Calculated properties

* La2Au3Ga4Sn in P-4m2: r2SCAN E_hull 15 meV/atom, cohesive energy Ec 3.99 eV atom⁻¹, density of states at the Fermi level 0.34 per eV per atom, bare Sommerfeld coefficient 8.1 mJ/(mol K²), mass per unit volume 9.81 g cm⁻³, E_form (SOC) -0.737 eV atom⁻¹
* TaTi2SiC4 in P3m1: PBEsol+DMFT electronic specific-heat coefficient γ 6.168 mJ/(mol K²)
* Hf4Cu2AsP in Pm: r2SCAN E_hull 4 meV/atom, cohesive energy Ec 5.72 eV atom⁻¹, density of states at the Fermi level 0.51 per eV per atom, bare Sommerfeld coefficient 9.60 mJ/(mol K²), mass per unit volume 11.64 g cm⁻³, E_form (SOC) -0.780 eV atom⁻¹
* Yb2Fe2O7 in Fd-3m: r²SCAN+U E_hull 16 meV/atom, density of states at the Fermi level 0.17 per eV per atom, bare Sommerfeld coefficient 4.4 mJ/(mol K²), mass per unit volume 7.74 g cm⁻³, E_form (SOC) -2.412 eV atom⁻¹
* Nb4TaC5 in I4/m: PBEsol+DMFT electronic specific-heat coefficient γ 8.74 mJ/(mol K²)
* amorphous Si48C24B17N11 at 2.307 g/cm³: r²SCAN+rVV10 (remark: a learned potential made the glass) S_vib at T = 300 K 1.54 k_B per atom, vibrational zero-point energy 96.7 meV/atom
* ScNiGa in Pnma: r2SCAN E_hull 0.0 meV/atom, cohesive energy Ec 4.52 eV atom⁻¹, density of states at the Fermi level 0.58 per eV per atom, bare Sommerfeld coefficient 4.08 mJ/(mol K²), mass per unit volume 6.18 g cm⁻³
* hexagonal Co2Ge, double counting: fixed, bands: pbesol, kelvin: 600: PBEsol+DMFT at 600 K with a fixed double counting smaller of the magnetic-ion shares of the valence and conduction band edge states in DMFT, taken as 0 when no gap exists or a wide band sets it 0.00 %, electronic heat capacity coefficient by DMFT 15.3 mJ/(mol K²)
* Sr2Au3Zn5 in P-4m2: r2SCAN E_hull 87 meV/atom, cohesive energy Ec 2.54 eV atom⁻¹, density of states at the Fermi level 0.40 per eV per atom, bare Sommerfeld coefficient 9.5 mJ/(mol K²), mass per unit volume 8.66 g cm⁻³, E_form (SOC) -0.415 eV atom⁻¹
* PtCu3 in Pmmm: r2SCAN softest optical mode frequency at q = 0 (negative if unstable) 100.0 1/cm, mean linear thermal expansivity at 300 K 12.38 ×10⁻⁶ K⁻¹, Grüneisen constant γ at 300 K 2.166, molar heat capacity at constant pressure and 300 K 98.04 J/(mol K), 298.15 K entropy 138.24 J/(mol K)
* Y6GeSi2S3 in C2/m: r2SCAN E_hull 49 meV/atom, cohesive energy Ec 5.52 eV atom⁻¹, density of states at the Fermi level 0.19 per eV per atom, bare Sommerfeld coefficient 5.5 mJ/(mol K²), mass per unit volume 4.47 g cm⁻³
* Ca2Eu2Bi2O in I4/mmm: r²SCAN+rVV10 E_hull 86 meV/atom, cohesive energy Ec 4.13 eV atom⁻¹, density of states at the Fermi level 0.10 per eV per atom, bare Sommerfeld coefficient 1.61 mJ/(mol K²), mass per unit volume 6.94 g cm⁻³, E_form (SOC) -1.666 eV atom⁻¹